crystal  symmetry  case  method  remark  result
Ca<sub>2</sub>InSn  No. 11  -  r2SCAN meta-GGA  -  elastic modulus c<sub>11</sub> 75.9 GPa; elastic modulus c<sub>12</sub> 21.3 GPa; elastic modulus c<sub>13</sub> 24.2 GPa; elastic modulus c<sub>22</sub> 82.9 GPa; elastic modulus c<sub>23</sub> 21.6 GPa; elastic modulus c<sub>33</sub> 59.2 GPa
RbYO2  R-3m  -  r2SCAN meta-GGA  -  mass-specific isochoric heat capacity at 298 K 0.420 J/g·K
K3VO3S  P21/m  Ba on K's site, site 2e at 0.26 0.25 0.5  r2SCAN with HSE06 band edges  further charges may be stable  unpaired-spin count for q = +1 0.00; unpaired-spin count for q = 0 1
Cu<sub>2</sub>HgSiSe<sub>2</sub>S<sub>2</sub>  No. 42  -  HSE06 hybrid DFT  -  calculated smallest direct band-gap energy E<sub>g</sub>,dir 1.32 eV; calculated SOC-corrected band gap 1.30 eV; calculated lowest direct bandgap including spin-orbit interaction 1.30 eV
CsTaTeO6  Imma  (301) surface  r2SCAN meta-GGA  may be polar  surface energy per unit area 1.20 J/m^2
HfCuSiAs  No. 129  valence-band holes  r2SCAN + spin-orbit coupling  The undoped crystal's own electrons and holes change the coefficient by 10 μV/K or more up to 10²¹ per cm³ at 300 K, up to 10²¹ at 600 K and up to 10²¹ at 900 K, and the second set's often at heavier doping and lower temperature too. Those values, of which some even have their sign reversed, hang on the overlap, and on giving electrons and holes the same relaxation time. r2SCAN can close a real gap  Seebeck coefficient S at T = 900 K and doping concentration 1e+18 cm⁻³ -18 μV K⁻¹; Seebeck coefficient S at T = 900 K and doping concentration 1e+19 cm⁻³ -18 μV K⁻¹; Seebeck coefficient S at T = 900 K and doping concentration 1e+20 cm⁻³ -18 μV K⁻¹; Seebeck coefficient S at T = 900 K and doping concentration 1e+21 cm⁻³ -16 μV K⁻¹
YTaRh<sub>2</sub>Sb<sub>2</sub>  No. 31  -  r2SCAN + spin-orbit coupling  -  r2SCAN-calculated gap including spin-orbit effects 0.85 eV
MnFeCo2  Imm2  -  r2SCAN meta-GGA  -  electric field gradient (EFG) V<sub>zz</sub> at manganese nuclei 0.44 ×10²¹ V/m²; electric field gradient asymmetry η at the manganese nucleus 0.45; size of the Mn NMR quadrupolar coupling C<sub>Q</sub> 3.51 MHz; highest-frequency Mn NQR line 1.02 MHz; electric field gradient (EFG) V<sub>zz</sub> at iron nuclei -0.52 ×10²¹ V/m²; electric field gradient asymmetry η at the iron nucleus 0.59
SrSn(010) [Cmcm] on top of CaF<sub>2</sub>(111) [Fm-3m]  -  -  r2SCAN+rVV10  this method failed a lab check: work of separation  work of separation 0.438 J/m^2
trigonal CaCoNpO6  #163  237Np Mössbauer spectroscopy  r2SCAN meta-GGA  -  Np Mössbauer shift δ (w.r.t. NpAl<sub>2</sub>) -81 mm/s
rock-salt MgO  No. 225  K hopping between interstitial positions, q=+1  r2SCAN meta-GGA  The lowest form's or the saddle's largest moves, in the smaller cell and then in HSE06, add up to over 0.8 Å, so HSE06's value is less sure  barrier to long-range migration in three dimensions 1.23 eV
Cs<sub>2</sub>RbScF<sub>6</sub>  No. 225  -  r2SCAN meta-GGA  -  E above hull 0.0 meV per atom; cohesive energy (E<sub>coh</sub>) 4.71 eV atom⁻¹; crystallographic density D<sub>x</sub> 4.12 g cm⁻³
NiInSb  F-43m  -  r2SCAN meta-GGA  -  mean Ni Bader volume 14.7 Å^3; mean In Bader volume 19.4 Å^3; mean Sb Bader volume 26.1 Å^3
Mg2Ir5GaSi2  P4/mbm  -  r2SCAN meta-GGA  -  size of the Ga NMR quadrupolar coupling C<sub>Q</sub> 8.24 MHz; highest-frequency Ga NQR line 4.12 MHz; electric field gradient (EFG) V<sub>zz</sub> at silicon nuclei -2.20 ×10²¹ V/m²
Sc<sub>5</sub>Co<sub>4</sub>Pb  No. 123  -  PET-OMat-S (machine-learned potential)  -  arithmetic mean of the Voigt and Reuss shear moduli 39.55 GPa; polycrystalline Young's modulus (Hill) 103.4 GPa; C11 169.3 GPa; C12 49.37 GPa; C13 56.41 GPa; C33 143.2 GPa
Fe<sub>2</sub>RuAl<sub>3</sub>  No. 123  -  GGA-PBEsol  -  wavenumber of the lowest-lying optical phonon at the Brillouin zone centre (negative if imaginary) 148.8 cm^-1
InAlSe<sub>3</sub>  No. 36  -  r2SCAN+rVV10  -  exfoliation energy normalised by in-plane area 15.8 meV Å⁻²; layer exfoliation energy (ΔE<sub>exf</sub>) 40 meV per atom; ionisation energy of the monolayer 6.57 eV; electron affinity (EA) of a single layer 4.67 eV
HfZrNbAu  No. 99  -  r2SCAN meta-GGA  -  absorption cross section per unit volume of a small sphere in water from 400 to 700 nm 17 μm²/μm³; absorption cross section per unit volume of a small sphere in water from 700 to 1350 nm 5.0 μm²/μm³
Ce3Tl  Pm-3m  Ce 3d5/2 core level  HSE06 hybrid DFT  -  E<sub>B</sub> referred to the Fermi level 872.54 eV
MgBeSi2As4  I-4  -  r2SCAN meta-GGA  -  highest phonon frequency ω<sub>max</sub> 482 cm^-1; highest zone-centre LO frequency 482 cm^-1; phonon band center 259 cm^-1; Θ<sub>D</sub> from the first moment of the phonon DOS 497 K; largest frequency gap in the phonon band structure 87 cm^-1; ZPE 48.2 meV per atom
MgZn<sub>2</sub>Sb<sub>3</sub>  No. 14  -  r2SCAN meta-GGA  -  K<sub>0</sub> 41 GPa
NbPd6Ga  P4/mmm  -  r2SCAN meta-GGA  -  K<sub>0</sub> 193 GPa
RhSn2  Fm-3m  -  PET-OMAD-S (machine-learned potential)  -  ΔE<sub>f</sub> -0.45 eV atom⁻¹
EuBi<sub>2</sub>O<sub>4</sub>At  No. 123  -  r2SCAN meta-GGA  -  calculated SOC-corrected band gap 0.00 eV
NbP(001) [I4<sub>1</sub>md]/SrIn<sub>2</sub>O<sub>4</sub>(001) [Pnma] interface  -  -  r2SCAN+rVV10 with HSE06 band edges  this method failed a lab check: a barrier's change between two metals on one substrate  Schottky barrier height for electrons -0.0503 eV; Schottky barrier height for holes 3.54 eV
SrAg<sub>4</sub>P<sub>2</sub>  No. 166  -  GGA-PBEsol  -  K<sub>0</sub> 78 GPa
YNi<sub>2</sub>SbO<sub>6</sub>  No. 146  -  HSE06 hybrid DFT  -  max. abs. magnetic moment per Ni atom (within atomic spheres) 1.70 Bohr magnetons
Sc<sub>2</sub>PtZn  No. 225  -  r2SCAN meta-GGA  -  average volume per atom 17.9 Å3/atom
Sr<sub>4</sub>Pd<sub>3</sub>Au  No. 25  -  r2SCAN meta-GGA  -  density of states at the Fermi level 0.36 per eV per atom
NaZn<sub>2</sub>(SO<sub>3</sub>)<sub>2</sub>(OH)·H<sub>2</sub>O  No. 2  -  r2SCAN + spin-orbit coupling  -  VB spin splitting 0.00 meV; spin-splitting coefficient α<sub>VB</sub> 0.00 eV Å; spin splitting Δ<sub>CB</sub> 0.00 meV; CB spin-splitting coefficient α 0.00 eV Å
Mn<sub>2</sub>PdB  No. 63  -  GGA-PBEsol  -  modulus of elasticity in shear 87 GPa; Young's modulus of elasticity 229 GPa
VSnO<sub>2</sub>  No. 166  (11-20) surface, 9.1 Å thick  HSE03  -  calculated VBM–CBM gap 0.00 eV